| formula | space group | method | mean electronic relative permittivity | long-wavelength refractive index (mean over directions) |
|---|---|---|---|---|
| ordered CsK1.5Na0.5H2F | C2 | r²SCAN | 2.475 | 1.573 |